Calculated properties

## amorphous As29Ge7Te64
r2SCAN+D3 results
remark: a learned potential made the glass
formation energy per atom: 0.095 eV atom⁻¹

## amorphous Mg38Si35Sc27 oxide
DFT (r2SCAN) results
remark: a learned potential made the glass
formation energy per atom: -3.129 eV atom⁻¹

## a-Si0.7Al0.2Ta0.1O1.95
DFT (r2SCAN) results
remark: a learned potential made the glass
formation energy per atom: -2.940 eV atom⁻¹

## a-Ta0.45Si0.35Ti0.1Y0.1O2.17
DFT (r2SCAN) results
remark: a learned potential made the glass
formation energy per atom: -3.030 eV atom⁻¹